Q: What does r²SCAN+rVV10 give for Sr2InGaSe5 (space group Cmc21, #36)?
A: The energy above hull (E_hull) is 19 meV per atom, the cohesive energy of the solid is 4.02 eV/atom and the calculated density is 5.32 g cm⁻³.